r²SCAN+rVV10 with HSE06 band edges run on BiIn2GaS6 (space group P2_1/m, No. 11), fluorine at the sulfur position, site 2e at 0.46 0.25 0.73, in the growth that favours it most (remark: further charges may be stable) finished: formation energy with Fermi level at valence band top (charge +1) = -0.98 eV, formation energy with Fermi level at valence band top (charge -1) = 3.92 eV
r²SCAN with HSE06 band edges run on KNaLaNbO5 (space group P4/nmm, No. 129), vacancy on the potassium sublattice, in the growth that favours it most (remark: further charges may be stable) finished: formation energy with Fermi level at valence band top (charge 0) = 1.37 eV, formation energy with Fermi level at valence band top (charge -1) = 2.62 eV
r²SCAN with HSE06 band edges run on chalcopyrite GaAs0.5P0.5, vacancy on the phosphorus sublattice, in the growth that favours it most (remark: further charges may be stable) finished: formation energy with Fermi level at valence band top (charge +3) = 1.84 eV, formation energy with Fermi level at valence band top (charge +2) = 1.90 eV, formation energy with Fermi level at valence band top (charge +1) = 1.76 eV, formation energy with Fermi level at valence band top (charge 0) = 2.65 eV, formation energy with Fermi level at valence band top (charge -1) = 3.36 eV, formation energy with Fermi level at valence band top (charge -2) = 5.14 eV
r²SCAN with HSE06 band edges run on Sr2Sb2O2Se3 (space group C2/m, No. 12), tin at the antimony position, in the growth that favours it most (remark: By its imaginary polar vibration the perfect crystal would distort at 0 K, and these numbers are for the undistorted form) finished: formation energy with Fermi level at valence band top (charge 0) = 0.65 eV, formation energy with Fermi level at valence band top (charge -1) = 0.65 eV
r²SCAN with HSE06 band edges run on K2NiF4-type Ca2GeO4 (space group I4/mmm, No. 139), native germanium interstitial, in the growth that favours it most finished: formation energy with Fermi level at valence band top (charge -2) = 14.17 eV
r²SCAN+rVV10 with HSE06 band edges run on Bi6SiTe10 (space group R-3m, No. 166), vacancy on the bismuth sublattice, site 6c at 0 0 0.3, in the growth that favours it most (remark: By its imaginary polar vibration the perfect crystal would distort at 0 K, and these numbers are for the undistorted form) finished: formation energy with Fermi level at valence band top (charge -1) = 1.58 eV
r²SCAN with HSE06 band edges run on BiRhSe (space group P2_13, No. 198), vacancy on the rhodium sublattice, in the growth that favours it most (remark: further charges may be stable) finished: formation energy with Fermi level at valence band top (charge +3) = 1.84 eV, formation energy with Fermi level at valence band top (charge +2) = 1.88 eV, formation energy with Fermi level at valence band top (charge +1) = 1.97 eV, formation energy with Fermi level at valence band top (charge 0) = 1.76 eV, formation energy with Fermi level at valence band top (charge -1) = 2.10 eV, formation energy with Fermi level at valence band top (charge -2) = 2.57 eV
r²SCAN with HSE06 band edges run on BaTi4O9 (space group Pmmn, No. 59), vacancy on the barium sublattice, in the growth that favours it most finished: formation energy with Fermi level at valence band top (charge +4) = -0.28 eV, formation energy with Fermi level at valence band top (charge +3) = -0.17 eV, formation energy with Fermi level at valence band top (charge +2) = 0.62 eV, formation energy with Fermi level at valence band top (charge +1) = 1.78 eV, formation energy with Fermi level at valence band top (charge -1) = 4.42 eV, formation energy with Fermi level at valence band top (charge -2) = 5.33 eV